formula; symmetry; case; theory; result; observed
Cu2ZnSiTe4; I-4; -; r2SCAN; "shear modulus 28 GPa; Young's modulus 73 GPa"; -
tetragonal Ti₄CoCu₃; P4mm, no. 99; -; HSE06; calculated band gap 0.00 eV; -
trigonal WSb₂Se₅; P312, no. 149; -; r²SCAN+rVV10; net magnetic moment 0.00 μB per atom; -
NaLiSr2Br6; R3; -; r²SCAN+rVV10; "energy above hull 47 meV/atom; cohesive energy 3.67 eV/atom; density 3.66 g/cm³"; -
monoclinic CaFeF₅; P2₁/c, no. 14; -; r²SCAN+U; "density 3.19 g/cm³; energy above competing phases 15 meV/atom"; density = 3.22 g/cm³
rhombohedral Hf₂V₃Cu; R3̄m, no. 166; lattice parameters set to Hf₂V₃Pt values; revTPSS; density of states within about 0.2 eV of the Fermi level 1.140 states/eV per atom; -
cubic Y2O3; Ia-3; Si on Y's site next to interstitial O; HSE06; "metastable transition level above valence band (+2/+1) 0.71 eV; metastable transition level below conduction band (+2/+1) 4.95 eV; metastable transition level above valence band (-1/-2) 5.55 eV; metastable transition level below conduction band (-1/-2) 0.11 eV; metastable transition level above valence band (-2/-3) 4.99 eV; metastable transition level below conduction band (-2/-3) 0.67 eV"; -
rhombohedral Al₃B₄N₆As; R3m, no. 160; -; PET-MAD-S 1.6 (machine-learned potential); lowest optical phonon at the zone centre (negative if imaginary) 69.97 cm⁻¹; -